Simulation summary

triclinic BiZn2VO6 (P-1), interstitial H; r2SCAN with HSE06 band edges; free-to-bound emission linewidth at 300 K (hole capture in charge state 0) 0.61 eV